First-principles data

| formula | functional | remark | Allen-Feldman thermal conductivity at 300 K [W/m-K] | thermal diffusivity a (T = 300 K) [mm²/s] |
|---|---|---|---|---|
| amorphous Pb50Ba40Bi10 oxide | r²SCAN+rVV10 | a learned potential made the glass; this method failed its lab check; its conductivities tend to be low | 0.334 | 0.207 |
| amorphous N50Si50 at 3.029 g/cm³ | r²SCAN+rVV10 | a learned potential made the glass; this method failed its lab check; its conductivities tend to be low | 1.35 | 0.642 |
| melt-quenched amorphous SiOxNy (O:N = 22:78) | r²SCAN+rVV10 | a learned potential made the glass; this method failed its lab check; its conductivities tend to be low | 1.33 | 0.666 |
| melt-quenched amorphous Si–C–N–H (9 at.% Si, 63 at.% C, 6 at.% N and 22 at.% H, ρ = 2.760 g/cm³) | r²SCAN+rVV10 | a learned potential made the glass; the glass is under strong stress; this method failed its lab check; its conductivities tend to be low | 1.44 | 0.691 |
| melt-quenched amorphous Se0.5Ge0.25Te0.25 | r²SCAN+rVV10 | a learned potential made the glass; this method failed its lab check; its conductivities tend to be low | 0.130 | 0.106 |
| a-Te-Se-Ge-Sb (24 at.% Se, 22 at.% Ge and 22 at.% Sb, balance Te) | r²SCAN+rVV10 | a learned potential made the glass; this method failed its lab check; its conductivities tend to be low | 0.149 | 0.119 |
| amorphous Sb20As13Se56S11 | r²SCAN+rVV10 | a learned potential made the glass; this method failed its lab check; its conductivities tend to be low | 0.144 | 0.106 |
| melt-quenched amorphous Si0.77P0.23O2.115 | r²SCAN+rVV10 | a learned potential made the glass; this method failed its lab check; its conductivities tend to be low | 0.873 | 0.506 |
| melt-quenched amorphous Hf0.91Si0.09O2 | r²SCAN+rVV10 | a learned potential made the glass; this method failed its lab check; its conductivities tend to be low | 0.794 | 0.320 |
| amorphous Zr67Y26Si7 oxynitride with 36% N | r²SCAN+rVV10 | a learned potential made the glass; this method failed its lab check; its conductivities tend to be low | 0.945 | 0.401 |
| melt-quenched amorphous SiMgOxNy (Si:Mg = 73:27, O:N = 27:73) | r²SCAN+rVV10 | a learned potential made the glass; this method failed its lab check; its conductivities tend to be low | 1.31 | 0.599 |
| melt-quenched amorphous Zn0.58Ga0.32Si0.1O1.26 | r²SCAN+rVV10 | a learned potential made the glass; this method failed its lab check; its conductivities tend to be low | 0.736 | 0.288 |
| amorphous Hf42Ti31Al15Zr12 oxide | r²SCAN+rVV10 | a learned potential made the glass; this method failed its lab check; its conductivities tend to be low | 0.930 | 0.364 |
| amorphous As32Te42Se26 | r²SCAN+rVV10 | a learned potential made the glass; this method failed its lab check; its conductivities tend to be low | 0.131 | 0.105 |
| melt-quenched amorphous Zn0.54Mg0.27Al0.19O1.095 | r²SCAN+rVV10 | a learned potential made the glass; this method failed its lab check; its conductivities tend to be low | 0.893 | 0.338 |
| amorphous Hf59Si30Al11 oxide | r²SCAN+rVV10 | a learned potential made the glass; this method failed its lab check; its conductivities tend to be low | 0.662 | 0.298 |
| amorphous Zr91Ta9 oxide | r²SCAN+rVV10 | a learned potential made the glass; this method failed its lab check; its conductivities tend to be low | 1.05 | 0.411 |
| melt-quenched amorphous Si–B–N–H (20 at.% Si, 29 at.% B, 21 at.% N and 30 at.% H, ρ = 1.978 g/cm³) | r²SCAN+rVV10 | a learned potential made the glass; this method failed its lab check; its conductivities tend to be low | 0.709 | 0.373 |
| amorphous Ga13Se87 | r²SCAN+rVV10 | a learned potential made the glass; this method failed its lab check; its conductivities tend to be low | 0.146 | 0.109 |
| melt-quenched amorphous ZrBaOxNy (Zr:Ba = 90:10, O:N = 60:40) | r²SCAN+rVV10 | a learned potential made the glass; this method failed its lab check; its conductivities tend to be low | 0.896 | 0.390 |
| melt-quenched amorphous ZrLaOxNy (Zr:La = 85:15, O:N = 70:30) | r²SCAN+rVV10 | a learned potential made the glass; this method failed its lab check; its conductivities tend to be low | 0.912 | 0.392 |
| melt-quenched amorphous Sn0.75Zn0.14In0.11O1.81 | r²SCAN+rVV10 | a learned potential made the glass; this method failed its lab check; its conductivities tend to be low | 0.829 | 0.330 |
| amorphous C81Si19 at 2.140 g/cm³ | r²SCAN+rVV10 | a learned potential made the glass; this method failed its lab check; its conductivities tend to be low | 1.11 | 0.668 |
| melt-quenched amorphous SiSrOxNy (Si:Sr = 94:6, O:N = 33:67) | r²SCAN+rVV10 | a learned potential made the glass; this method failed its lab check; its conductivities tend to be low | 1.10 | 0.569 |
| melt-quenched amorphous Hf0.7Sr0.3O1.7 | r²SCAN+rVV10 | a learned potential made the glass; this method failed its lab check; its conductivities tend to be low | 0.710 | 0.309 |
| amorphous In40Zn37Zr23 oxide | r²SCAN+rVV10 | a learned potential made the glass; this method failed its lab check; its conductivities tend to be low | 0.828 | 0.325 |
| amorphous Si65H22N7C6 at 2.010 g/cm³ | r²SCAN+rVV10 | a learned potential made the glass; the alloy has partly unmixed; this method failed its lab check; its conductivities tend to be low | 0.528 | 0.323 |
| amorphous Ga28Te66Se6 | r²SCAN+rVV10 | a learned potential made the glass; this method failed its lab check; its conductivities tend to be low | 0.132 | 0.110 |
| melt-quenched amorphous Si0.62N0.07O0.07H0.24 (ρ = 2.115 g/cm³) | r²SCAN+rVV10 | a learned potential made the glass; the alloy has partly unmixed; this method failed its lab check; its conductivities tend to be low | 0.555 | 0.323 |
| melt-quenched amorphous SiO2–Na2O–CaO–MgO–Al2O3 (55 mol% SiO2, 25 mol% Na2O, 11 mol% CaO, 8 mol% MgO, 1 mol% Al2O3) | r²SCAN+rVV10 | a learned potential made the glass; the cells have voids; this method failed its lab check; its conductivities tend to be low | 0.777 | 0.370 |
| amorphous Zn69W19Sn12 oxide | r²SCAN+rVV10 | a learned potential made the glass; this method failed its lab check; its conductivities tend to be low | 0.685 | 0.269 |
| melt-quenched amorphous SiZrCaAlOxNy (Si:Zr:Ca:Al = 64:17:10:9, O:N = 72:28) | r²SCAN+rVV10 | a learned potential made the glass; this method failed its lab check; its conductivities tend to be low | 0.865 | 0.437 |